First-principles data

- CuV3O8 (Cm, #8): r²SCAN elastic constant (C46) 1.2 GPa
- Sc2SSeH2 (P-3m1): MACE-MPA-0+D3(BJ) (machine-learned potential) (remark: without LO-TO splitting) highest zone-center phonon frequency 1002 cm-1
- HfZr2O (C2/c, #15): r²SCAN formation energy -1.50 eV/atom
- Hf4CrN3 (P63/mmc, #194): HSE12s largest spin moment on one atom 3.617 μB
- TiFe5 (Cmmm, #65): r²SCAN magnetisation 1.67 T, spin polarisation at Fermi level -46 %
- Sc2NiGa3 (P3m1, #156): vdW-DF2 volume 18.6 Å³/atom
- Ag3Au3Zn2 (Cmcm): r²SCAN electrons per atom (filled shells, Ag 4d) 9.9, band centre from the Fermi level (filled shells, Ag 4d) -4.78 eV, electrons per atom (filled shells, Au 5d) 9.8, band centre from the Fermi level (filled shells, Au 5d) -4.63 eV, electrons per atom (filled shells, Zn 3d) 10, band centre from the Fermi level (filled shells, Zn 3d) -7.67 eV
- AgCrSnSe2S2 (Imm2, #44): r²SCAN formation energy -0.60 eV/atom
- InGa3Te3S (P3m1), -1% biaxial strain in the (0001) plane: HSE06+D3 computed band gap 1.44 eV
- Ni4GeAs(001) slab (Pnma, #62), spin polarization neglected: r²SCAN surface energy 1.31 J/m2
- MnFeB (Cmcm, #63): r²SCAN interband ε2 (3 eV) 14, interband ε2 (5 eV) 7.9
- C24H34Cl4N2O4Ti (P-1, #2): r2SCAN+rVV10 mean Bader basin volume (N) 12.6 Å³, mean Bader basin volume (H) 6.3 Å³, mean Bader basin volume (Ti) 7.8 Å³, mean Bader basin volume (C) 9.3 Å³, mean Bader basin volume (O) 13.2 Å³, mean Bader basin volume (Cl) 31.2 Å³
- γ-indium monoselenide, (0001)-plane biaxial strain: -3%: rev-vdW-DF2 (remark: without LO-TO splitting) highest zone-center phonon frequency 229 cm-1; vs experiment: unstrained InSe (γ (3R), R3m): highest zone-centre phonon 225 cm⁻¹ (single crystal, A1 nonpolar mode, Raman scattering)
- Ta2V2C3 (R3m): revTPSS computed band gap 0.00 eV
- Sr2Ca(BO3)2 (C2/m, #12): r²SCAN distance to the next valence band 0.07 eV
- CuInTe2 (copper indium telluride) (I-42d, #122), F substitutional on Te, in the growth limit that most favours this defect: r2SCAN+rVV10 with HSE06 band edges formation energy with Fermi level in mid gap 1.83 eV